Computed values

Fe2TaGe (Fm-3m) by r2SCAN meta-GGA → calculated band gap with SOC 0.00 eV
ZrPdSb (Pnma) by r2SCAN meta-GGA → calculated band gap with SOC 0.00 eV